DFT results

According to DFT (PBEsol), Fr₃CsBr₄Cl₄ [Amm2, #38] has a lowest ω_opt(Γ) (< 0 if imaginary) of 17.95 cm-1.
According to r2SCAN meta-GGA, ScCo₂Sn [Fm3̄m, #225] (ε_biax = +3% in the (001) plane) has a lowest ω_opt(Γ) (< 0 if imaginary) of 160.3 cm-1.
According to PET-OMAD-S (machine-learned potential), Mg₂ScPd₂ [C2/m, #12] has a lowest ω_opt(Γ) (< 0 if imaginary) of 78.93 cm-1.
At the PET-OMat-S (machine-learned potential) level, ordered BaZn₃.₅Cd₀.₅ [P4̄m2, #115] (remark: doubtful: it relaxed to a cell whose proportions differ from the given one's by over 8%) shows a lowest ω_opt(Γ) (< 0 if imaginary) of 43.65 cm-1.
According to vdW-DF-C09, AlTe [Fm3̄m, #225] (under uniaxial strain of -1.5% in the [001] direction) has a lowest ω_opt(Γ) (< 0 if imaginary) of 145.7 cm-1.
At the DFT (PBEsol) level, InGa2BN4 [R3m] shows a lowest ω_opt(Γ) (< 0 if imaginary) of 69.80 cm-1.
At the SevenNet-0 (machine-learned potential) level, NiCrF6 [R-3] (remark: not the ground state) shows a lowest ω_opt(Γ) (< 0 if imaginary) of 64.40 cm-1.
According to SOGGA, PbSnSSe [P2/m, #10] (ε_biax = +1.6% in the (010) plane) has a lowest ω_opt(Γ) (< 0 if imaginary) of -65.81 cm-1.
At the HISS+SOC level, LaYCN₂O₂ [P3m1, #156] shows a lowest ω_opt(Γ) (< 0 if imaginary) of 110.3 cm-1.
At the DFT (PBEsol) level, NaMg₂AlTe₄ [I4̄2m, #121] shows a lowest ω_opt(Γ) (< 0 if imaginary) of 39.43 cm-1, an average high-frequency dielectric constant of 5.676, an orientation-averaged phonon thermal conductivity at 300 K of 1.680 W m⁻¹ K⁻¹, a lattice contribution to the thermal conductivity normal to the c axis at 300 K of 1.730 W m⁻¹ K⁻¹, a lattice thermal conductivity κL along c at 300 K of 1.579 W m⁻¹ K⁻¹ and an isotropic average of the lattice thermal conductivity tensor at 300 K in the absence of isotopic disorder of 1.697 W m⁻¹ K⁻¹.
At the rVV10 level, TlCdFI2 [P21/m] shows a lowest ω_opt(Γ) (< 0 if imaginary) of 30.42 cm-1.
According to DFT (PBEsol), Rb₂PdBr₄ [I4/mmm, #139] has a lowest ω_opt(Γ) (< 0 if imaginary) of 29.77 cm-1, an average high-frequency dielectric constant of 3.086 and a long-wavelength index of refraction (isotropic average) of 1.757.
According to PET-OMat-S (machine-learned potential), Fe₃Pt₃Sb₂As [P6̄, #174] (fixed Fe₃Ni₃Sb₂As cell) has a lowest ω_opt(Γ) (< 0 if imaginary) of -70.29 cm-1.
According to MACE-MPA-0 (machine-learned potential), Pt7Al3 [C2/m] has a lowest ω_opt(Γ) (< 0 if imaginary) of 56.39 cm-1.
According to DFT (PBEsol), V₂Rh₃ [Immm, #71] (pressure: 12 GPa) has a lowest ω_opt(Γ) (< 0 if imaginary) of 101.4 cm-1.
At the r2SCAN meta-GGA level, ordered InP₀.₅As₀.₅ [Pmn2₁, #31] shows a lowest ω_opt(Γ) (< 0 if imaginary) of 52.42 cm-1, an orientation-averaged phonon thermal conductivity at 300 K of 35.43 W m⁻¹ K⁻¹ and an isotropic average of the lattice thermal conductivity tensor at 300 K in the absence of isotopic disorder of 35.53 W m⁻¹ K⁻¹.
At the PET-OMat-S (machine-learned potential) level, Cs₂HgPbS₄ [C2, #5] shows a lowest ω_opt(Γ) (< 0 if imaginary) of 30.76 cm-1.
According to PET-OMat-S (machine-learned potential), Al₂B₂P₃As [P3m1, #156] (+3% [0001]/[112̄0] shear strain) has a lowest ω_opt(Γ) (< 0 if imaginary) of 63.08 cm-1.
According to PET-OMAD-S (machine-learned potential), Ga₃AlN₂Sb₂ [Cmm2, #35] has a lowest ω_opt(Γ) (< 0 if imaginary) of -225.9 cm-1.
According to PET-OMat-S (machine-learned potential), AgZn2AlO4 [I-42m] has a lowest ω_opt(Γ) (< 0 if imaginary) of 69.25 cm-1.
According to r2SCAN+D3(BJ), 2H-WSe₂ [P6₃/mmc, #194] has a lowest ω_opt(Γ) (< 0 if imaginary) of 22.43 cm-1.
At the Stillinger-Weber (force field) level, Cd₆S₃Se₂Te [R3m, #160] shows a lowest ω_opt(Γ) (< 0 if imaginary) of 34.80 cm-1.
At the MACE-MPA-0 (machine-learned potential) level, Ti₄IrAu [P4/mmm, #123] shows a lowest ω_opt(Γ) (< 0 if imaginary) of 73.21 cm-1.
At the r2SCAN meta-GGA level, full-Heusler NbFe₂Al (ε_biax = -1% in the (110) plane) shows a lowest ω_opt(Γ) (< 0 if imaginary) of 248.7 cm-1.
According to MACE-MPA-0 (machine-learned potential), HfSnSi₂CGe₃ [Cm, #8] has a lowest ω_opt(Γ) (< 0 if imaginary) of 38.78 cm-1.
According to DFT (PBEsol), CsInC₂S₆ [R3̄, #148] has a lowest ω_opt(Γ) (< 0 if imaginary) of 26.46 cm-1.
According to DFT (PBEsol), Ni₂Ag₂SnSb [P4mm, #99] (fixed Ag₂Au₂SnSb cell) has a lowest ω_opt(Γ) (< 0 if imaginary) of -60.75 cm-1.
At the PET-OMat-S (machine-learned potential) level, CaNiSi [P4/nmm, #129] shows a lowest ω_opt(Γ) (< 0 if imaginary) of 80.68 cm-1.
According to DFT-LDA, LaZnSi [P6̄m2, #187] (ε_biax = +2% in the (0001) plane) has a lowest ω_opt(Γ) (< 0 if imaginary) of 105.9 cm-1.
At the r2SCAN+D3(BJ)-ATM level, SrMgSe4 [I222] shows a lowest ω_opt(Γ) (< 0 if imaginary) of 70.73 cm-1, an average high-frequency dielectric constant of 6.826 and a long-wavelength index of refraction (isotropic average) of 2.613.
At the DFT (PBEsol) level, CsTlLi₂Sn₂S₄ [Cm, #8] shows a lowest ω_opt(Γ) (< 0 if imaginary) of 18.09 cm-1.
According to DFT (PBEsol), InAl₂P₃ [I4̄m2, #119] has a lowest ω_opt(Γ) (< 0 if imaginary) of 83.64 cm-1.